Simulation summary

We ran r2SCAN shifted to the HSE06 gap on K2MgV2O7 (P42/mnm) and found that its refractive index perpendicular to the c axis at 589 nm is 1.77 and its index of refraction along c at a wavelength of 589 nm is 1.83.
When rhombohedral CeNF (No. 166) is calculated with r2SCAN shifted to the HSE06 gap, the refractive index perpendicular to the c axis at 589 nm is 3.34 and the index of refraction along c at a wavelength of 589 nm is 3.12.